Calculations on Se2S in No. 5 with r2SCAN+rVV10 yield an elastic modulus c44 of 16.4 GPa, an elastic modulus c55 of 20.6 GPa, an elastic modulus c66 of 5.1 GPa, an elastic modulus c15 of -9.8 GPa, an elastic modulus c25 of 7.6 GPa and an elastic modulus c35 of 0.8 GPa.
Calculations on NdPdSn in No. 62 with DFT (r2SCAN) yield a bulk modulus of 91 GPa.
With r2SCAN+rVV10, we obtain for C7H7N5O3 in P-1 an effective mass of holes at 9° to the a-axis of 4.6 m_0, a hole mass 10° off [01−1] of 6.8 m_0 and a hole mass 11° off [111] of 35 m_0.
With DFT (r2SCAN), we obtain for Sc2GaN in No. 166 a modulus of rigidity (G) of 77.3 GPa, an E of 190 GPa, a Poisson's ratio (μ) of 0.23, a density of 4.61 g/cm³, an inverse volume compressibility of 117 GPa and a universal elastic anisotropy index of 0.53.
With r2SCAN+U, we obtain for Li2CoP2O7 in No. 15 a 3d orbital population per Co atom (occupied states) of 7.1, an occupied Co 3d band center relative to the valence band maximum of -2.65 eV, a 3p orbital population per P atom (occupied states) of 1.1, an occupied P 3p band center relative to the valence band maximum of -5.64 eV, a 2p orbital population per O atom (occupied states) of 5.1 and an occupied O 2p band center relative to the valence band maximum of -3.35 eV.
With r2SCAN and r2SCAN+rVV10, we obtain for NbSeBr3 in No. 13 a static dielectric constant κ of 7.3.
With hybrid DFT (HSE06), we obtain for BaCa2Mg (110) in No. 99 (thickness t = 8.7 Å) a calculated band gap Eg of 0.00 eV.
Calculations on ErMgSn in No. 139 with DFT (r2SCAN) yield a resistivity temperature coefficient α at 300 K of 0.35 % per K, a ρ(77 K) of 4.2 micro-ohm cm, a 300 K resistivity of a 8 nm line along the most conductive of the three axes of 42 micro-ohm cm, a current-weighted electron mean free path at 300 K of 12 nm, a Drude relaxation time at 300 K of 19 fs and an electronic thermal conductivity κe at 300 K estimated using the Wiedemann-Franz law of 30 W/(m·K).
Measurements on HgTe (F-43m) find a zone-centre TO phonon of 119 cm⁻¹ (zincblende, 77 K). Calculations on mercury telluride in No. 216 with r2SCAN+D3 yield a zone-center transverse-optic mode frequency ωTO of 105 cm^-1.
With r2SCAN+rVV10, we obtain for CaSn2Bi in No. 123 a volume of 27.7 Å³ per atom.
Calculations on NbVSnC in No. 164 with DFT (r2SCAN) yield a modulus of rigidity (G) of 80.2 GPa, an E of 205 GPa, a Poisson's ratio (μ) of 0.28, a density of 7.73 g/cm³, an inverse volume compressibility of 156 GPa and a universal elastic anisotropy index of 0.07.
With DFT (r2SCAN), we obtain for Sc8RuCu2 in No. 12 a reflectance at a wavelength of 450 nm of 48 %, a reflectance at a wavelength of 550 nm of 49 %, a reflectance at a wavelength of 633 nm of 52 % and a reflectance at a wavelength of 650 nm of 51 %.